DFT results

Li2SnTe4Zn [I-42m, tetragonal] by r²SCAN+D3(BJ)-ATM -> cell volume (Z = 2) 489.2 Å³
GaY3Zn [Cmcm, orthorhombic] by DFT (r2SCAN) -> cell volume (Z = 4) 498.2 Å³, volume per atom 24.91 Å³
C2H6AlCl3Te [Pbcm, orthorhombic] by r²SCAN+rVV10 -> cell volume 829.9 Å³, number of atoms in the cell 52, volume per atom 15.96 Å³
KCu3O4 [Cmmm] by DFT (r2SCAN) -> cell volume (16 atoms) 233.4 Å³